Formula & Space group & Method & Spin-spiral energy gain over the lowest collinear state [meV per magnetic atom] & Spin-spiral rotation angle per unit length [° per nm] & Deviation from collinearity of the nearest mutually rotated spins in the spin spiral [degrees] \\
\hline
TaFe3Ir4Sb4 & P-43m & DFT-r2SCAN & 0.0 & 0 & 0.00 \\